Calculated properties

Task: estimate the PBEsol+D3(BJ) result for GaAlSb2 (P3m1).
Answer: unit cell volume 335.0 Å³, number of atoms in the cell 12 and volume per atom 27.92 Å³

Task: estimate the OFR2 result for aluminium(I) oxide (Al₂O) (I4₁/amd).
Answer: unit cell volume 149.0 Å³, number of atoms in the cell 12 and volume per atom 12.42 Å³

Q: What does rev-vdW-DF2 give for WMoP₂I₂ (P-6m2)?
A: The unit cell volume is 123.9 Å³ and the number of atoms in the cell is 6.

Task: estimate the SevenNet-0 (machine-learned potential) result for La₂TlO₄F (C2/m).
Answer: unit cell volume (Z = 2) 241.8 Å³

Task: estimate the r²SCAN+rVV10 result for MnReF6 (R-3).
Answer: unit cell volume (hexagonal axes) 313.7 Å³ and number of atoms in the cell 24

Q: What does r2SCAN give for Y₆AgS₄ (Cmcm)?
A: The unit cell volume is 1021 Å³, the number of formula units Z is 4 and the volume per atom is 23.20 Å³.

Task: estimate the PET-MAD-S 1.6+D3(BJ) (machine-learned potential) result for wurtzite gallium(III) nitride.
Answer: unit cell volume 45.07 Å³, number of formula units Z 2 and volume per atom 11.27 Å³

Task: estimate the PBEsol result for LaFe₂Si₂ (I4/mmm).
Answer: unit cell volume 157.2 Å³ and number of atoms in the cell 10

Task: estimate the PBEsol+SOC result for Cu₃Sn (I4/mmm).
Answer: unit cell volume 110.3 Å³ and number of formula units Z 2

Q: What does PBEsol give for Ni3GeSi (Cmcm)?
A: The unit cell volume (20 atoms) is 243.3 Å³.

Q: What does PET-OMat-S (machine-learned potential) give for Fe₂CoMn (P4/mmm)?
A: The unit cell volume is 45.17 Å³, the number of formula units Z is 1 and the volume per atom is 11.29 Å³.

Task: estimate the PBEsol result for La₆Ge₂SeS₃ (C2).
Answer: unit cell volume (24 atoms) 641.0 Å³

Q: What does HSE06 give for AuCu4Zn4 (I4/mmm)?
A: The unit cell volume is 245.9 Å³ and the number of atoms in the cell is 18.

Task: estimate the r2SCAN result for Sc₂CI (P6₃/mmc).
Answer: unit cell volume (8 atoms) 151.3 Å³

Task: estimate the PBEsol result for Fe₂Mn (P-3m1).
Answer: unit cell volume (3 atoms) 32.09 Å³

Task: estimate the PET-MAD-S 1.6 (machine-learned potential) result for In3BN2As2 (Pmm2).
Answer: unit cell volume (8 atoms) 141.8 Å³ and volume per atom 17.72 Å³

Q: What does PBEsol give for WSiC₂ (P6₃mc)?
A: The unit cell volume is 92.34 Å³, the number of formula units Z is 2 and the volume per atom is 11.54 Å³.

Q: What does r²SCAN+D3(BJ)-ATM give for Ag₄O₃ (I4₁/amd)?
A: The unit cell volume is 447.4 Å³ and the number of atoms in the cell is 28.

Task: estimate the r²SCAN+rVV10 result for yttrium chromate(V) (YCrO₄) (I4₁/amd).
Answer: unit cell volume (24 atoms) 313.2 Å³

Task: estimate the PBEsol result for La₄Ir₄ZnPd₃ (P2/m).
Answer: unit cell volume (Z = 1) 224.6 Å³

Q: What does GFN1-xTB (tight binding) give for SiSn (P6₃/mmc)?
A: The unit cell volume (4 atoms) is 75.40 Å³.

Task: estimate the r²SCAN+rVV10 result for half-Heusler NbCoSb (F-43m).
Answer: unit cell volume (12 atoms) 208.6 Å³ and volume per atom 17.38 Å³

Q: What does HSE06 give for La4Ir2O9 (P321)?
A: The unit cell volume is 639.9 Å³ and the number of atoms in the cell is 45.

Q: What does r²SCAN+U give for Co₃F₈ (Cmmm)?
A: The unit cell volume (22 atoms) is 266.4 Å³.